DFT results

[PET-OMat-S (machine-learned potential)] SnSi4C5 [P3m1]: incompressibility = 178 GPa
[HSE06] rubidium metaborate (RbBO2) [R-3m]: calculated electronic band gap = 5.98 eV